Simulation summary

crystal; symmetry; case; method; remark; result; measured
In0.25Al0.6875Ga0.0625N/AlxGa1−xN (x = 0.25) interface on GaN(10−10); -; -; HSE06+SOC; -; "theoretical bandgap of the first layer 3.551 eV; theoretical bandgap of the second layer 3.620 eV"; -
NH4K5Zn4Sn5S17; I-4m2, No. 119; (100) facet, outermost layer S, subsurface 2 K, Sn and ZnS5, from the bulk band edges; HSE; -; surface ionization potential (IP) 5.51 eV; -
Ga8As7P; F-43m, No. 216; -; r²SCAN; -; "E above hull 3 meV/atom; cohesive energy of the solid 3.35 eV per atom; ρ 5.15 g/cm³"; -
non-crystalline Hf0.71Ta0.12Al0.1Zr0.07O2.01; -; -; r2SCAN+rVV10; a learned potential made the glass; "Cahill–Pohl κ_min at room temperature 0.92 W m⁻¹ K⁻¹; Cahill–Pohl κ_min in the high-temperature limit 1.0 W m⁻¹ K⁻¹; longitudinal speed of sound 4.72 km s⁻¹; transverse speed of sound 2.53 km s⁻¹"; -
Hf3Ru3GeSi2; P-62m, No. 189; -; r²SCAN; -; "G 109 GPa; Young's modulus of elasticity 279 GPa; Poisson's ratio ν 0.28; ρ 11.3 g/cm³; incompressibility K 209 GPa; A^U 0.18"; -
I4/m Nb5Se4(100) on top of I4/m Zr5Te4(100); -; -; r2SCAN+rVV10; -; "work of separation per unit area 0.626 J/m2; shortest film–substrate distance 2.51 Å; Φ(film) − Φ(substrate) 0.593 eV"; -
Li3LaBi2; P-3m1, No. 164; at 300 K; r²SCAN; -; "lattice thermal conductivity 3.6 W m⁻¹ K⁻¹; isotopically pure lattice thermal conductivity 3.6 W m⁻¹ K⁻¹; lattice thermal conductivity at a grain size of 100 nm 2.5 W m⁻¹ K⁻¹; phonon thermal diffusivity 2.3 mm²/s; volumetric heat capacity at constant volume 1.56 MJ/(m³ K); anharmonic phonon line width in % of frequency (heat-capacity-weighted average) 2.4"; -
In2TeS5; P1, No. 1; -; r2SCAN+rVV10 and r2SCAN; -; "Raman shift of the strongest line 71 cm-1; area percentage of the strongest Raman peak 15; Raman scattering efficiency S of the strongest mode 2100 ×10⁻⁹ per cm per sr; total Raman scattering efficiency 14000 ×10⁻⁹ per cm per sr; isotropic average of the electronic dielectric tensor 6.27"; -
Y6Bi3SbTe2; C2/m, No. 12; -; r2SCAN+rVV10; -; "real part ε_1 of the complex permittivity for 633 nm light 10; imaginary part of the dielectric function at 633 nm 7.5"; -
rutile SnO2; -; (101) facet, 5.3 Å film; TASK; -; surface electron affinity 5.40 eV; SnO2 (P42/mnm): surface electron affinity = 4.8 eV
RbLiCdF6; P312; -; PET-MAD-S 1.6 (machine-learned potential); -; minimum optical phonon frequency ω_min at the Γ point (imaginary modes negative) 71.05 cm-1; -
HfZrAuN; Cmcm, No. 63; -; r²SCAN; -; "electric field gradient V_zz at Zr -1.69 ×10²¹ V/m²; EFG asymmetry (Zr) 0.61"; -